Calculated properties

crystal	symmetry	method	remark	calculated optical absorption onset relative to Eg [eV]	direct absorption onset at α = 10 μm⁻¹ [eV]	α at 589 nm (direct transitions only) [per μm]	η_max of an ideal 0.5 μm thick solar cell (direct transitions only) [%]
KAgNpBr6	P-31c	r²SCAN+rVV10 shifted to the HSE06 gap	-	0.07	2.55	0.00	10.5
TmAl₃C₃	No. 194	r²SCAN shifted to the HSE06 gap	4f levels left out	1.24	2.27	5.7	5.6